According to r2SCAN meta-GGA, Sn4O(PO4)2 (No. 14) has a CBM effective mass of 1.70 m_e.

According to r2SCAN+rVV10, Cs3RhO3 (No. 63) has a CBM effective mass of 2.40 m_e.

At the r2SCAN meta-GGA level, AlSnO3 (No. 162) shows a CBM effective mass of 0.37 m_e.

According to MVS, SnZnS2 (P63mc) (on the lattice of SnZnSe2) has a CBM effective mass of 0.48 m_e.

According to r2SCAN+rVV10, Fr2RbAt3 (P-3m1) has a CBM effective mass of 0.28 m_e.

According to rSCAN, Bi2ScAlO6 (No. 146) has a CBM effective mass of 0.54 m_e.

At the r2SCAN meta-GGA level, Na3Ti2VSe6 (C2/m) shows a CBM effective mass of 1.80 m_e.

According to r2SCAN+rVV10, NaScSn2F8 (No. 2) has a CBM effective mass of 0.86 m_e.

At the r2SCAN+rVV10 level, KLiPbO2 (No. 12) shows a CBM effective mass of 0.99 m_e.

According to r2SCAN meta-GGA, Ba3SrY8Cu4O20 (No. 6) has a CBM effective mass of 10.00 m_e.

At the r2SCAN meta-GGA level, LaNdCu2O2S2 (No. 99) shows a CBM effective mass of 0.61 m_e.

According to r2SCAN meta-GGA, MgZnSnO4 (Imma) has a CBM effective mass of 0.29 m_e.